Computed values

Mg4Rh2PdAu (R-3m, no. 166)
functional: r²SCAN
shear modulus: 60.7 GPa
Young's modulus: 155 GPa
Poisson ratio: 0.28
density: 8.18 g/cm³
hydrostatic bulk modulus: 117 GPa
universal anisotropy index: 0.38

Ti2Mn2RhIrSi2 (P-4m2, no. 115)
functional: r²SCAN
shear modulus: 135 GPa
Young's modulus: 344 GPa
Poisson ratio: 0.27
density: 9.15 g/cm³
hydrostatic bulk modulus: 249 GPa
universal anisotropy index: 0.02

weberite-type Ag2MgFeF7
functional: r2SCAN+U
shear modulus: 28.2 GPa
Young's modulus: 75.6 GPa
Poisson ratio: 0.34
density: 4.92 g/cm³
hydrostatic bulk modulus: 78.1 GPa
universal anisotropy index: 0.19

Y2Cu2Ga (Cmmm, no. 65)
functional: r²SCAN
shear modulus: 28.6 GPa
Young's modulus: 76.4 GPa
Poisson ratio: 0.34
density: 6.27 g/cm³
hydrostatic bulk modulus: 76.6 GPa
universal anisotropy index: 1.7

Sc20Zr7N26 (R-3m, no. 166)
functional: r²SCAN
shear modulus: 166 GPa
Young's modulus: 396 GPa

TiMnRh2 (P4/mmm)
functional: r²SCAN
shear modulus: 83.2 GPa
Young's modulus: 218 GPa
Poisson ratio: 0.31
density: 8.85 g/cm³
hydrostatic bulk modulus: 189 GPa
universal anisotropy index: 0.15

Sn3Te4 (C2/m, no. 12)
functional: r2SCAN+rVV10
shear modulus: 9.9 GPa
Young's modulus: 27.1 GPa
Poisson ratio: 0.37
density: 6.47 g/cm³
hydrostatic bulk modulus: 32.1 GPa
universal anisotropy index: 2.2

Mg5Pd6P (Cmmm, no. 65)
functional: r²SCAN
shear modulus: 25.7 GPa
Young's modulus: 71.4 GPa
Poisson ratio: 0.39
density: 7.13 g/cm³
hydrostatic bulk modulus: 109 GPa
universal anisotropy index: 7.4

Ag2ZnSnTe3Se (Cm, no. 8)
functional: GGA-PBEsol
shear modulus: 15 GPa
Young's modulus: 41 GPa

Sr7SnP6 (Ibam)
functional: r2SCAN+rVV10
shear modulus: 20.0 GPa
Young's modulus: 51.8 GPa
Poisson ratio: 0.29
density: 3.48 g/cm³
hydrostatic bulk modulus: 41.4 GPa
universal anisotropy index: 0.15

Zr2TiNi (P4mm, no. 99)
functional: r²SCAN
shear modulus: 38.6 GPa
Young's modulus: 104 GPa
Poisson ratio: 0.35
density: 6.64 g/cm³
hydrostatic bulk modulus: 117 GPa
universal anisotropy index: 0.60

NbFePd4 (Cmmm, no. 65)
functional: r²SCAN
shear modulus: 68.2 GPa
Young's modulus: 182 GPa
Poisson ratio: 0.33
density: 10.7 g/cm³
hydrostatic bulk modulus: 180 GPa
universal anisotropy index: 0.97

SrAg2GeTe4 (I222, no. 23)
functional: r2SCAN+rVV10
shear modulus: 13 GPa
Young's modulus: 34 GPa

NiScON (P4/mmm, no. 123)
functional: r²SCAN
shear modulus: 136 GPa
Young's modulus: 336 GPa
Poisson ratio: 0.23
density: 5.43 g/cm³
hydrostatic bulk modulus: 210 GPa
universal anisotropy index: 0.09

C38H24Co2N6O10 (P-1)
functional: r2SCAN+rVV10
shear modulus: 10.8 GPa
Young's modulus: 28.8 GPa
Poisson ratio: 0.33
density: 1.80 g/cm³
hydrostatic bulk modulus: 16.7 GPa
universal anisotropy index: 28

Ba2PbB6O12 (R-3, no. 148)
functional: r²SCAN
shear modulus: 20 GPa
Young's modulus: 53 GPa